DFT results

Calculations on Au6Ge2Bi (C2/m, No. 12) with r2SCAN yield a plasma frequency ωp of 6.15 eV, a root-mean-square Fermi velocity of 8.93 ×10⁵ m/s, a ρ0 × λ of 12.4 ×10⁻¹⁶ Ω m², a minimum plasma frequency of 5.70 eV, a highest plasma frequency ωp in any direction of 6.48 eV and a ρ × λ (best axis) of 11.1 ×10⁻¹⁶ Ω m². With r2SCAN, we obtain for TiMoNi6 intermetallic (Pmm2, No. 25) a plasma frequency ωp of 3.19 eV, a root-mean-square Fermi velocity of 2.46 ×10⁵ m/s, a ρ0 × λ of 13.5 ×10⁻¹⁶ Ω m², a minimum plasma frequency of 2.64 eV, a highest plasma frequency ωp in any direction of 3.68 eV and a ρ × λ (best axis) of 10.1 ×10⁻¹⁶ Ω m². Calculations on In5Ga intermetallic (Cmmm, No. 65) with r2SCAN yield a plasma frequency ωp of 9.74 eV, a root-mean-square Fermi velocity of 14.8 ×10⁵ m/s, a ρ0 × λ of 7.93 ×10⁻¹⁶ Ω m², a minimum plasma frequency of 9.17 eV, a highest plasma frequency ωp in any direction of 10.03 eV and a ρ × λ (best axis) of 7.51 ×10⁻¹⁶ Ω m². Calculations on ScCuZn4 (Pmma) with r2SCAN yield a plasma frequency ωp of 4.67 eV, a root-mean-square Fermi velocity of 5.27 ×10⁵ m/s, a ρ0 × λ of 13.1 ×10⁻¹⁶ Ω m², a minimum plasma frequency of 3.64 eV, a highest plasma frequency ωp in any direction of 5.40 eV and a ρ × λ (best axis) of 10.6 ×10⁻¹⁶ Ω m². Calculations on Mg3AgAu2 intermetallic (P4/mmm, No. 123) with r2SCAN yield a plasma frequency ωp of 8.07 eV, a root-mean-square Fermi velocity of 12.8 ×10⁵ m/s, a ρ0 × λ of 9.99 ×10⁻¹⁶ Ω m², a minimum plasma frequency of 7.87 eV, a highest plasma frequency ωp in any direction of 8.17 eV and a ρ × λ (best axis) of 9.66 ×10⁻¹⁶ Ω m². Calculations on manganese chromium vanadium selenide (MnCrVSe4) (Cm, No. 8) with r2SCAN yield a plasma frequency ωp of 1.39 eV, a root-mean-square Fermi velocity of 2.14 ×10⁵ m/s, a ρ0 × λ of 57.9 ×10⁻¹⁶ Ω m², a minimum plasma frequency of 0.72 eV, a highest plasma frequency ωp in any direction of 2.00 eV and a ρ × λ (best axis) of 28.7 ×10⁻¹⁶ Ω m². With r2SCAN, we obtain for niobium carbide (Nb3C2) (Fddd, No. 70) a plasma frequency ωp of 2.72 eV, a root-mean-square Fermi velocity of 2.54 ×10⁵ m/s, a ρ0 × λ of 18.6 ×10⁻¹⁶ Ω m², a minimum plasma frequency of 2.17 eV, a highest plasma frequency ωp in any direction of 3.20 eV and a ρ × λ (best axis) of 13.7 ×10⁻¹⁶ Ω m². With r2SCAN, we obtain for SrAuZn3 intermetallic (I4mm, No. 107) a plasma frequency ωp of 5.74 eV, a root-mean-square Fermi velocity of 7.10 ×10⁵ m/s, a ρ0 × λ of 11.6 ×10⁻¹⁶ Ω m², a minimum plasma frequency of 4.60 eV, a highest plasma frequency ωp in any direction of 6.24 eV and a ρ × λ (best axis) of 9.60 ×10⁻¹⁶ Ω m².